DFT results

Mg(N3)2 (magnesium azide) (Fddd) | r2SCAN with independent particles and HSE06's gap | Abbe value: 24.2 | spread in the absorption edge across light polarizations: 0.34 eV | high-frequency dielectric constant ε∞ in the independent-particle approximation: 2.53 | maximum theoretical power conversion efficiency (PCE) of a solar absorber layer 500 nm thick: 0.0 % | linear absorption coefficient at a wavelength of 589 nm: 0.00 per μm